DFT results

At the r2SCAN+rVV10 level, CuPdF4 (P21/c) shows an RMS atomic displacement (F, a axis, 298 K) of 0.111 Å, a root-mean-square displacement of fluorine atoms along b at 298 K of 0.133 Å and a F c-axis RMS displacement at 298 K of 0.150 Å.

According to r2SCAN+rVV10, Mg2GeI6 (P-31m) has a Mg c-axis RMS displacement at 298 K of 0.168 Å, a r.m.s. amplitude of thermal vibration of Mg transverse to the c-axis at T = 298 K of 0.136 Å, a Ge c-axis RMS displacement at 298 K of 0.164 Å, a r.m.s. amplitude of thermal vibration of Ge transverse to the c-axis at T = 298 K of 0.128 Å, an I c-axis RMS displacement at 298 K of 0.143 Å and a r.m.s. amplitude of thermal vibration of I transverse to the c-axis at T = 298 K of 0.132 Å.

According to r2SCAN+U, BiCoSeO6 (P-31c) has a Bi c-axis RMS displacement at 298 K of 0.075 Å, a r.m.s. amplitude of thermal vibration of Bi transverse to the c-axis at T = 298 K of 0.076 Å, a Co c-axis RMS displacement at 298 K of 0.066 Å, a r.m.s. amplitude of thermal vibration of Co transverse to the c-axis at T = 298 K of 0.052 Å, a Se c-axis RMS displacement at 298 K of 0.062 Å and a r.m.s. amplitude of thermal vibration of Se transverse to the c-axis at T = 298 K of 0.053 Å.

At the r2SCAN+rVV10 level, Ba(SCN)Cl·H2O (Pnma) shows an RMS atomic displacement (Ba, a axis, 298 K) of 0.114 Å, a root-mean-square displacement of barium atoms along b at 298 K of 0.112 Å, a Ba c-axis RMS displacement at 298 K of 0.126 Å, an RMS atomic displacement (C, a axis, 298 K) of 0.122 Å, a root-mean-square displacement of carbon atoms along b at 298 K of 0.123 Å and a C c-axis RMS displacement at 298 K of 0.142 Å.

According to r2SCAN+rVV10, Ag2CdSnTe3S (Cm) has an RMS atomic displacement (S, a axis, 298 K) of 0.130 Å, a root-mean-square displacement of sulfur atoms along b at 298 K of 0.151 Å and a S c-axis RMS displacement at 298 K of 0.132 Å.

According to r2SCAN+U, ZnFeF4 (Cmmm) has an RMS atomic displacement (F, a axis, 298 K) of 0.113 Å, a root-mean-square displacement of fluorine atoms along b at 298 K of 0.122 Å and a F c-axis RMS displacement at 298 K of 0.096 Å.

At the r2SCAN+U level, MnGa2TeO8 (Cmmm) shows an RMS atomic displacement (Mn, a axis, 298 K) of 0.051 Å, a root-mean-square displacement of manganese atoms along b at 298 K of 0.057 Å, a Mn c-axis RMS displacement at 298 K of 0.047 Å, an RMS atomic displacement (Ga, a axis, 298 K) of 0.059 Å, a root-mean-square displacement of gallium atoms along b at 298 K of 0.074 Å and a Ga c-axis RMS displacement at 298 K of 0.050 Å.

According to r²SCAN, La2Zn2SbAsO2 (P4mm) has an As c-axis RMS displacement at 298 K of 0.095 Å, a r.m.s. amplitude of thermal vibration of As transverse to the c-axis at T = 298 K of 0.104 Å, an O c-axis RMS displacement at 298 K of 0.102 Å and a r.m.s. amplitude of thermal vibration of O transverse to the c-axis at T = 298 K of 0.082 Å.

According to r2SCAN+U, GaGeMoO6 (P4_2nm) has an O c-axis RMS displacement at 298 K of 0.060 Å and a r.m.s. amplitude of thermal vibration of O transverse to the c-axis at T = 298 K of 0.068 Å.

At the r²SCAN level, Pb2(CO3)F2 (Pbcn) shows an RMS atomic displacement (O, a axis, 298 K) of 0.147 Å, a root-mean-square displacement of oxygen atoms along b at 298 K of 0.119 Å, an O c-axis RMS displacement at 298 K of 0.171 Å, an RMS atomic displacement (F, a axis, 298 K) of 0.118 Å, a root-mean-square displacement of fluorine atoms along b at 298 K of 0.142 Å and a F c-axis RMS displacement at 298 K of 0.130 Å.

According to r²SCAN, C54 TiGe2 has an RMS atomic displacement (Ti, a axis, 298 K) of 0.063 Å, a root-mean-square displacement of titanium atoms along b at 298 K of 0.069 Å, a Ti c-axis RMS displacement at 298 K of 0.061 Å, an RMS atomic displacement (Ge, a axis, 298 K) of 0.077 Å, a root-mean-square displacement of germanium atoms along b at 298 K of 0.082 Å and a Ge c-axis RMS displacement at 298 K of 0.068 Å.

At the r²SCAN level, ZnAlON (Pca2_1) shows an RMS atomic displacement (O, a axis, 298 K) of 0.071 Å, a root-mean-square displacement of oxygen atoms along b at 298 K of 0.085 Å, an O c-axis RMS displacement at 298 K of 0.069 Å, an RMS atomic displacement (N, a axis, 298 K) of 0.084 Å, a root-mean-square displacement of nitrogen atoms along b at 298 K of 0.074 Å and a N c-axis RMS displacement at 298 K of 0.083 Å.

According to r2SCAN+rVV10, Ga2GeTe (I-42d) has a Ga c-axis RMS displacement at 298 K of 0.109 Å, a r.m.s. amplitude of thermal vibration of Ga transverse to the c-axis at T = 298 K of 0.110 Å, a Ge c-axis RMS displacement at 298 K of 0.099 Å, a r.m.s. amplitude of thermal vibration of Ge transverse to the c-axis at T = 298 K of 0.102 Å, a Te c-axis RMS displacement at 298 K of 0.098 Å and a r.m.s. amplitude of thermal vibration of Te transverse to the c-axis at T = 298 K of 0.097 Å.

At the r²SCAN level, Er4YAl15 (R-3m) shows an Er c-axis RMS displacement at 298 K of 0.063 Å, a r.m.s. amplitude of thermal vibration of Er transverse to the c-axis at T = 298 K of 0.064 Å, an Y c-axis RMS displacement at 298 K of 0.082 Å, a r.m.s. amplitude of thermal vibration of Y transverse to the c-axis at T = 298 K of 0.062 Å, an Al c-axis RMS displacement at 298 K of 0.082 Å and a r.m.s. amplitude of thermal vibration of Al transverse to the c-axis at T = 298 K of 0.086 Å.

According to r²SCAN, Ba2Ta2TeO10 (Pbca) has an RMS atomic displacement (Te, a axis, 298 K) of 0.056 Å, a root-mean-square displacement of tellurium atoms along b at 298 K of 0.074 Å, a Te c-axis RMS displacement at 298 K of 0.058 Å, an RMS atomic displacement (O, a axis, 298 K) of 0.085 Å, a root-mean-square displacement of oxygen atoms along b at 298 K of 0.093 Å and an O c-axis RMS displacement at 298 K of 0.091 Å.

According to r²SCAN, CaSbAsO6 (P-31c) has a Ca c-axis RMS displacement at 298 K of 0.073 Å, a r.m.s. amplitude of thermal vibration of Ca transverse to the c-axis at T = 298 K of 0.085 Å, a Sb c-axis RMS displacement at 298 K of 0.074 Å, a r.m.s. amplitude of thermal vibration of Sb transverse to the c-axis at T = 298 K of 0.055 Å, an As c-axis RMS displacement at 298 K of 0.071 Å and a r.m.s. amplitude of thermal vibration of As transverse to the c-axis at T = 298 K of 0.056 Å.

According to r²SCAN, Sr6CdZr(BO3)6 (R-3) has a B c-axis RMS displacement at 298 K of 0.082 Å, a r.m.s. amplitude of thermal vibration of B transverse to the c-axis at T = 298 K of 0.082 Å, an O c-axis RMS displacement at 298 K of 0.094 Å and a r.m.s. amplitude of thermal vibration of O transverse to the c-axis at T = 298 K of 0.102 Å.

According to r²SCAN, CuIn4SnS8 (R3m) has a S c-axis RMS displacement at 298 K of 0.105 Å and a r.m.s. amplitude of thermal vibration of S transverse to the c-axis at T = 298 K of 0.100 Å.

At the r²SCAN level, Al2GeO5 (Cmcm) shows an RMS atomic displacement (O, a axis, 298 K) of 0.077 Å, a root-mean-square displacement of oxygen atoms along b at 298 K of 0.066 Å and an O c-axis RMS displacement at 298 K of 0.073 Å.

According to r²SCAN, MgZn2O3 (Imm2) has an RMS atomic displacement (Mg, a axis, 298 K) of 0.079 Å, a root-mean-square displacement of magnesium atoms along b at 298 K of 0.080 Å, a Mg c-axis RMS displacement at 298 K of 0.083 Å, an RMS atomic displacement (Zn, a axis, 298 K) of 0.086 Å, a root-mean-square displacement of zinc atoms along b at 298 K of 0.083 Å and a Zn c-axis RMS displacement at 298 K of 0.085 Å.

At the r²SCAN level, ZnAlPS (R3m) shows a Zn c-axis RMS displacement at 298 K of 0.093 Å, a r.m.s. amplitude of thermal vibration of Zn transverse to the c-axis at T = 298 K of 0.106 Å, an Al c-axis RMS displacement at 298 K of 0.087 Å, a r.m.s. amplitude of thermal vibration of Al transverse to the c-axis at T = 298 K of 0.085 Å, a P c-axis RMS displacement at 298 K of 0.085 Å and a r.m.s. amplitude of thermal vibration of P transverse to the c-axis at T = 298 K of 0.081 Å.

According to r²SCAN, Lu2ZrO5 (Cmcm) has an RMS atomic displacement (Lu, a axis, 298 K) of 0.063 Å, a root-mean-square displacement of lutetium atoms along b at 298 K of 0.060 Å, a Lu c-axis RMS displacement at 298 K of 0.064 Å, an RMS atomic displacement (Zr, a axis, 298 K) of 0.066 Å, a root-mean-square displacement of zirconium atoms along b at 298 K of 0.062 Å and a Zr c-axis RMS displacement at 298 K of 0.055 Å.

At the r2SCAN+U level, CoCrSbO6 (P4_2nm) shows a Co c-axis RMS displacement at 298 K of 0.046 Å, a r.m.s. amplitude of thermal vibration of Co transverse to the c-axis at T = 298 K of 0.051 Å, a Cr c-axis RMS displacement at 298 K of 0.048 Å, a r.m.s. amplitude of thermal vibration of Cr transverse to the c-axis at T = 298 K of 0.055 Å, a Sb c-axis RMS displacement at 298 K of 0.046 Å and a r.m.s. amplitude of thermal vibration of Sb transverse to the c-axis at T = 298 K of 0.052 Å.

At the r²SCAN level, La2SiO4Se (Pbcm) shows an RMS atomic displacement (La, a axis, 298 K) of 0.078 Å, a root-mean-square displacement of lanthanum atoms along b at 298 K of 0.083 Å, a La c-axis RMS displacement at 298 K of 0.091 Å, an RMS atomic displacement (Si, a axis, 298 K) of 0.062 Å, a root-mean-square displacement of silicon atoms along b at 298 K of 0.070 Å and a Si c-axis RMS displacement at 298 K of 0.066 Å.